Calculated properties

| formula | space group | theory | result |
|---|---|---|---|
| SrAgScS3 | P21/m | HSE06 with spin–orbit coupling | undoped Seebeck coefficient (second, 900 K) -781 μV/K; undoped Seebeck coefficient (third, 900 K) -404 μV/K |
| Cu2WTe4 | I-42m | HSE06 with spin–orbit coupling | undoped Seebeck coefficient (600 K) 439 μV/K; undoped Seebeck coefficient (900 K) 318 μV/K |